Simulation summary

Formula; Space group; Functional; Volume of the unit cell (16 atoms) [Å³]
Rb2MgHfS4; C2; r2SCAN+rVV10; 489.9